When monoclinic Na3Cu(NO3)(P2O7)·3H2O [P2_1/m] is calculated with DFT (r2SCAN), the hole mass along the b-axis is 17 m_0 and the hole band mass in a direction inclined at 7° to [001] is 20 m_0. We ran r2SCAN+rVV10 on Cu3SbTe4 [I-42m] and found that its bare plasma frequency ωpl is 2.09 eV, its square root of the mean-square Fermi velocity is 4.31 ×10⁵ m/s, its ρ·λ is 51.1 ×10⁻¹⁶ Ω m², its minimum plasma frequency is 1.81 eV, its highest plasma frequency ωp in any direction is 2.22 eV and its ρ0λ along the best axis is 45.7 ×10⁻¹⁶ Ω m².